Calculated properties

Within r²SCAN+SOC, BaPbF6 [R-3m] is found to have a unit cell volume (hexagonal axes, Z = 3) of 380.2 Å³.